Computed values

r2SCAN+rVV10 predicts that Ba<sub>2</sub>Sb<sub>3</sub> in Immm has an energy above hull of 39 meV/atom, a cohesive energy of 3.59 eV/atom, a states at Fermi level of 0.41 per eV per atom, an unenhanced Sommerfeld coefficient of 4.85 mJ/(mol K²), a density of 5.95 g/cm³ and a formation energy with spin-orbit coupling of -1.021 eV/atom.
r²SCAN gives La6Mg5Zn in Cmmm an energy above hull of 11 meV/atom, a cohesive energy of 2.95 eV/atom, a states at Fermi level of 1.03 per eV per atom, an unenhanced Sommerfeld coefficient of 29.2 mJ/(mol K²) and a density of 4.62 g/cm³.